First-principles data

According to r2SCAN shifted to the HSE06 gap, the potassium plutonium oxide KPuO₂ in P6₃/mmc, hexagonal has a computed absorption onset relative to the band gap of 0.09 eV, an E_onset (direct absorption, α = 10/μm) of 2.08 eV, a direct-transition absorption coefficient α(589 nm) of 13 per μm and an ideal solar cell efficiency η (thickness L = 0.5 μm, direct absorption) of 27.8 %. According to r2SCAN shifted to the HSE06 gap, AgCu₂SiF₈ in P-1, triclinic has a computed absorption onset relative to the band gap of 0.04 eV, an E_onset (direct absorption, α = 10/μm) of 0.70 eV and a direct-transition absorption coefficient α(589 nm) of 0.91 per μm. According to r2SCAN shifted to the HSE06 gap, the barium thulium silver sulfide Ba₂TmAg₅S₆ in C2/m, monoclinic (remark: 4f levels left out) has a computed absorption onset relative to the band gap of 0.25 eV, an E_onset (direct absorption, α = 10/μm) of 3.24 eV, a direct-transition absorption coefficient α(589 nm) of 0.00 per μm and an ideal solar cell efficiency η (thickness L = 0.5 μm, direct absorption) of 10.3 %. At the r2SCAN+rVV10 shifted to the HSE06 gap level, the rubidium thallium niobium bromide RbTlNbBr₆ in C2/c, monoclinic shows a computed absorption onset relative to the band gap of 0.11 eV, an E_onset (direct absorption, α = 10/μm) of 1.51 eV, a direct-transition absorption coefficient α(589 nm) of 0.00 per μm and an ideal solar cell efficiency η (thickness L = 0.5 μm, direct absorption) of 14.8 %. At the r2SCAN+rVV10 shifted to the HSE06 gap level, CsYHgSe3 in Cmcm shows a computed absorption onset relative to the band gap of 0.10 eV, an E_onset (direct absorption, α = 10/μm) of 3.25 eV, a direct-transition absorption coefficient α(589 nm) of 0.00 per μm and an ideal solar cell efficiency η (thickness L = 0.5 μm, direct absorption) of 13.2 %. At the r2SCAN+U shifted to the HSE06 gap level, the nickel manganese tin oxide NiMn₂SnO₆ in P1, triclinic shows a computed absorption onset relative to the band gap of 0.01 eV, an E_onset (direct absorption, α = 10/μm) of 2.49 eV, a direct-transition absorption coefficient α(589 nm) of 7.1 per μm and an ideal solar cell efficiency η (thickness L = 0.5 μm, direct absorption) of 26.4 %. At the r2SCAN+U shifted to the HSE06 gap level, the thallium cobalt protactinium oxide Tl₃Co₂PaO₆ in C2/m, monoclinic shows a computed absorption onset relative to the band gap of 0.61 eV, an E_onset (direct absorption, α = 10/μm) of 2.00 eV, a direct-transition absorption coefficient α(589 nm) of 13 per μm and an ideal solar cell efficiency η (thickness L = 0.5 μm, direct absorption) of 16.4 %. According to r2SCAN+rVV10 shifted to the HSE06 gap, the silver scandium uranium selenide AgScUSe₄ in Imma, orthorhombic has a computed absorption onset relative to the band gap of 0.01 eV, an E_onset (direct absorption, α = 10/μm) of 2.12 eV, a direct-transition absorption coefficient α(589 nm) of 9.1 per μm and an ideal solar cell efficiency η (thickness L = 0.5 μm, direct absorption) of 25.9 %. According to r2SCAN+rVV10 shifted to the HSE06 gap, C₂₆H₃₀N₈O₆S₂ in P-1, triclinic has a computed absorption onset relative to the band gap of 0.04 eV, an E_onset (direct absorption, α = 10/μm) of 3.30 eV, a direct-transition absorption coefficient α(589 nm) of 0.00 per μm and an ideal solar cell efficiency η (thickness L = 0.5 μm, direct absorption) of 3.8 %. According to r2SCAN+rVV10 shifted to the HSE06 gap, Sr₃GeP₄ in Pnma, orthorhombic has a computed absorption onset relative to the band gap of 0.04 eV, an E_onset (direct absorption, α = 10/μm) of 1.63 eV, a direct-transition absorption coefficient α(589 nm) of 21 per μm and an ideal solar cell efficiency η (thickness L = 0.5 μm, direct absorption) of 32.5 %. According to r2SCAN shifted to the HSE06 gap, the lanthanum aluminum chromium sulfide La₂AlCrS₆ in P2₁/c, monoclinic has a computed absorption onset relative to the band gap of 0.29 eV, an E_onset (direct absorption, α = 10/μm) of 2.58 eV, a direct-transition absorption coefficient α(589 nm) of 1.9 per μm and an ideal solar cell efficiency η (thickness L = 0.5 μm, direct absorption) of 18.8 %. According to r2SCAN shifted to the HSE06 gap with spin–orbit coupling, the cesium calcium protactinium telluride Cs₃Ca₂PaTe₆ in C2/m, monoclinic has a computed absorption onset relative to the band gap of 0.12 eV, an E_onset (direct absorption, α = 10/μm) of 2.54 eV, a direct-transition absorption coefficient α(589 nm) of 0.00 per μm and an ideal solar cell efficiency η (thickness L = 0.5 μm, direct absorption) of 17.2 %.